Calculated properties

At the r²SCAN+D4 level, Rh$_2$Pt$_2$La$_7$KTe$_6$ [P-3m1] shows a cell volume V (Z = 1) of 553.1 Å³.

At the HSE06 level, WNi2 [Immm] shows a unit cell volume of 72.10 Å³ and a number of formula units Z of 2.

According to r²SCAN+rVV10, Zn(OH)$_2$·3H$_2$O [Cc] has a unit cell volume of 402.6 Å³, a number of formula units Z of 4 and a volume per atom of 7.190 Å³.

At the PET-OMAD-S (machine-learned potential) level, Ag2HfS2Se [C2/m] shows a cell volume V of 527.9 Å³, a number of atoms in the cell of 24 and a volume per atom of 22.00 Å³.

According to PET-OMat-S (machine-learned potential), MoTi$_3$CrN$_5$ [I4mm] (remark: not the ground state) has a unit cell volume of 190.8 Å³ and a number of formula units Z of 2.

At the GGA-PBEsol level, MoCrMg$_2$O$_8$ [Amm2] shows a cell volume of 302.3 Å³, a number of atoms in the cell of 24 and a volume per atom of 12.60 Å³.

According to BEEF-vdW, CdMg$_2$P$_2$ [P-4m2] has a volume of the conventional unit cell of 114.1 Å³ and a number of atoms in the cell of 5.

According to r²SCAN, Pd$_3$W [I4/mmm] has a unit-cell volume of 118.2 Å³ and a number of formula units Z of 2.

At the r²SCAN+U level, NbFeCl$_6$ [C2] shows a cell volume of 425.0 Å³ and a number of atoms in the cell of 16.

According to rev-vdW-DF2, TiMo3S8 [P-6m2] has a unit-cell volume of 219.6 Å³ and a number of atoms in the cell of 12.

According to HSEsol, Y$_4$Ge$_2$BrCl$_3$ [Pm] has a cell volume of 276.4 Å³ and a number of atoms in the cell of 10.

According to GGA-PBEsol, HInO$_2$ [Pmn2$_1$] has a volume of the unit cell of 79.42 Å³ and a number of formula units Z of 2.

At the LDA level, Ru6ZnSi [P4/mmm] shows a cell volume (Z = 1) of 103.6 Å³ and a volume per atom of 12.95 Å³.

At the GGA-PBE level, titanium(IV) oxide (TiO$_2$) [P6$_2$22] shows a cell volume V of 180.1 Å³, a number of formula units Z of 3 and a volume per atom of 20.01 Å³.

At the HSE06 level, V$_2$Nb [I4$_1$/amd] shows a volume of the conventional unit cell (Z = 4) of 178.0 Å³ and a volume per atom of 14.83 Å³.

At the r²SCAN level, LaNi4Pt [Cmmm] shows a unit cell volume of 178.6 Å³ and a number of formula units Z of 2.

According to LDA, Al$_2$Mo [Fm-3m] (remark: doubtful) has a conventional cell volume of 214.2 Å³, a number of atoms in the cell of 12 and a volume per atom of 17.85 Å³.

At the PET-OMat-S (machine-learned potential) level, WMoRhAl5 [P4/mmm] shows a conventional cell volume of 120.9 Å³ and a number of formula units Z of 1.

According to PET-MAD-S 1.6 (machine-learned potential), LaRbF$_4$ [P4/mmm] has a unit cell volume of 109.2 Å³ and a number of formula units Z of 1.

According to PET-OMAD-S (machine-learned potential), ZnCdSSe [R3m] has a unit cell volume (hexagonal axes) of 282.2 Å³ and a number of formula units Z of 3.

According to OFR2, In$_3$AuAs$_2$Te$_2$ [P-4m2] has a unit cell volume (8 atoms) of 242.8 Å³ and a volume per atom of 30.35 Å³.

At the SevenNet-l3i5 (machine-learned potential) level, KRhF6 [R-3] shows a volume of the conventional unit cell (hexagonal axes) of 448.1 Å³ and a number of formula units Z of 3.

According to r²SCAN, NaPS$_2$ [R3m] has a volume of the conventional unit cell (hexagonal axes, 12 atoms) of 224.1 Å³.

According to GGA-PBE, Au$_4$ZrLu [C2/m] has a conventional cell volume of 235.8 Å³, a number of atoms in the cell of 12 and a volume per atom of 19.65 Å³.

According to LC-ωPBE, Zn$_2$LiNaCs$_2$Se$_4$ [C222] has a volume of the conventional unit cell of 530.2 Å³ and a number of atoms in the cell of 20.

At the r²SCAN level, Ir$_3$RuGeSi$_3$ [R3] shows a conventional cell volume (hexagonal axes, Z = 3) of 323.8 Å³.

At the SevenNet-l3i5 (machine-learned potential) level, Li$_2$P$_3$ [C2/m] shows a unit-cell volume (Z = 4) of 380.5 Å³.

According to GGA-PBEsol, Mg$_2$Li [P-3m1] has a unit cell volume of 129.9 Å³ and a number of atoms in the cell of 6.

According to GGA-PBEsol, Ga$_2$TiZr$_5$C$_2$ [Amm2] has a cell volume V of 335.5 Å³ and a number of atoms in the cell of 20.

At the GGA-PBEsol level, monoclinic zirconium(IV) oxide [P2$_1$/c] shows a volume of the conventional unit cell of 138.6 Å³ and a number of atoms in the cell of 12.

According to rMS-RPBEl, ZnNi$_2$Pd [P4/mmm] has a volume of the conventional unit cell of 49.18 Å³ and a number of formula units Z of 1.

According to r²SCAN, Hf2SnBi3 [P-4m2] has a volume of the unit cell of 154.8 Å³, a number of atoms in the cell of 6 and a volume per atom of 25.80 Å³.